With r2SCAN+rVV10 with HSE06 band edges, we obtain for a hexagonal SrIn2P2(0001)/cubic SrF2(111) stack, lattice match 3 a valence-band edge of the film above that of the substrate of 6.15 eV and a conduction-band edge of the film above that of the substrate of -1.92 eV. With r2SCAN+rVV10 with HSE06 band edges, we obtain for a cubic CaS(100)/orthorhombic perovskite BaTiO3(100) stack a valence-band edge of the film above that of the substrate of 1.80 eV and a conduction-band edge of the film above that of the substrate of 1.68 eV.